Simulation summary

We ran LAK on AsNi₆Ta in #123 and found that its electronic density of states near the Fermi level (within about 0.2 eV) is 0.725 states/eV per atom.
We ran HSE on BN₃Zr₄ in #221 and found that its electronic density of states near the Fermi level (within about 0.2 eV) is 0.263 states/eV per atom.
We ran SG4 on Ti3TaC2N2 in R-3m (+2.25% biaxial strain in the (10-10) plane, other dimensions held) and found that its electronic density of states near the Fermi level (within about 0.2 eV) is 0.368 states/eV per atom.
When MoAl in P4/nmm is calculated with r2SCAN+SOC, the electronic density of states near the Fermi level (within about 0.2 eV) is 0.441 states/eV per atom and the mean Fermi velocity ⟨vF⟩ is 4.581 10⁵ m/s.
When fluorite-type O₂Pb (at 1.5 GPa) is calculated with vdW-DF2, the electronic density of states near the Fermi level (within about 0.2 eV) is 0.479 states/eV per atom and the mean Fermi velocity ⟨vF⟩ is 1.796 10⁵ m/s.
We ran GGA-PBEsol on PtNi2Ga in I-4m2 and found that its electronic density of states near the Fermi level (within about 0.2 eV) is 1.254 states/eV per atom, its mean Fermi velocity ⟨vF⟩ is 2.186 10⁵ m/s, its electron spin polarization in an energy window around EF is -10.53 %, its Hill-averaged shear modulus GH is 67.20 GPa, its VRH Young's modulus is 182.9 GPa and its elastic modulus C11 is 274.9 GPa.
We ran LDA on GeNi₂ in #194 and found that its electronic density of states near the Fermi level (within about 0.2 eV) is 0.578 states/eV per atom.
When Ge₃Pb₂ in #74 is calculated with HSE, the electronic density of states near the Fermi level (within about 0.2 eV) is 0.130 states/eV per atom.
When CoCu₄Nb in #216 is calculated with MS-B86bl, the electronic density of states near the Fermi level (within about 0.2 eV) is 0.410 states/eV per atom.
We ran OFR2 on CrB-type SiZr (-2% uniaxial strain along [001]) and found that its electronic density of states near the Fermi level (within about 0.2 eV) is 0.266 states/eV per atom and its mean Fermi velocity ⟨vF⟩ is 4.929 10⁵ m/s.
When Co₂Sc₂Zn in #71 is calculated with PBEsol+SOC, the electronic density of states near the Fermi level (within about 0.2 eV) is 0.744 states/eV per atom.
We ran r2SCAN+rVV10 on the (001) facet of CoPTi in #62 (6.8 Å film) and found that its electronic density of states near the Fermi level (within about 0.2 eV) is 0.839 states/eV per atom.
When Au₄Ti in #87 (+1.5% uniaxial strain along [100], other dimensions held) is calculated with LDA, the electronic density of states near the Fermi level (within about 0.2 eV) is 0.693 states/eV per atom.
When BaRh₂Sb₂ in #139 is calculated with LDA, the electronic density of states near the Fermi level (within about 0.2 eV) is 0.883 states/eV per atom.
When CsCl-type InRh in #221 (+1% biaxial strain in the (110) plane) is calculated with r2SCAN+rVV10, the electronic density of states near the Fermi level (within about 0.2 eV) is 0.554 states/eV per atom, the mean Fermi velocity ⟨vF⟩ is 4.007 10⁵ m/s, the strain energy per atom is 1.888 meV atom⁻¹ and the average in-plane stress (tensile positive) is 2.158 GPa.
We ran rev-vdW-DF2 on HfIn₄Ta in #123 (-1% biaxial strain in the (001) plane) and found that its electronic density of states near the Fermi level (within about 0.2 eV) is 0.442 states/eV per atom, its strain energy per atom is 2.467 meV atom⁻¹ and its average in-plane stress (tensile positive) is -1.862 GPa.
When Cr₂NbSi in #40 is calculated with r²SCAN, the electronic density of states near the Fermi level (within about 0.2 eV) is 0.621 states/eV per atom.
Measurements on Ti (P63/mmc) find a Young's modulus of 115.7 GPa (293 K). Measurements on Ti (α, P63/mmc) find a shear modulus of 45.6 GPa. We ran LDA on face-centered cubic Ti and found that its electronic density of states near the Fermi level (within about 0.2 eV) is 1.577 states/eV per atom, its mean Fermi velocity ⟨vF⟩ is 3.791 10⁵ m/s, its Hill-averaged shear modulus GH is 33.43 GPa, its VRH Young's modulus is 92.01 GPa, its elastic modulus C11 is 143.1 GPa and its elastic modulus C12 is 114.2 GPa.
When Mo₂W in #2 (+3% biaxial strain in the (010) plane) is calculated with MVS, the electronic density of states near the Fermi level (within about 0.2 eV) is 0.535 states/eV per atom.
When AgCaCuLa in #216 is calculated with HSE, the electronic density of states near the Fermi level (within about 0.2 eV) is 0.723 states/eV per atom and the mean Fermi velocity ⟨vF⟩ is 4.680 10⁵ m/s.
We ran r²SCAN on Ir₃Ni in #123 and found that its electronic density of states near the Fermi level (within about 0.2 eV) is 0.970 states/eV per atom and its mean Fermi velocity ⟨vF⟩ is 4.594 10⁵ m/s.
When Mo₅Pt in #65 is calculated with r²SCAN, the electronic density of states near the Fermi level (within about 0.2 eV) is 0.968 states/eV per atom, the Hill-averaged shear modulus GH is 79.40 GPa, the VRH Young's modulus is 217.1 GPa, the ν (Hill average) is 0.367, the polycrystalline longitudinal elastic wave velocity vl is 5.620 km/s and the isotropic aggregate VS is 2.574 km/s.
We ran HSE on CsCl-type NpTe and found that its electronic density of states near the Fermi level (within about 0.2 eV) is 1.418 states/eV per atom, its electron spin polarization in an energy window around EF is 95.15 % and its highest spin moment of any atom is 4.246 Bohr magnetons.
We ran r²SCAN on B₂C₂Y in #140 and found that its electronic density of states near the Fermi level (within about 0.2 eV) is 0.157 states/eV per atom.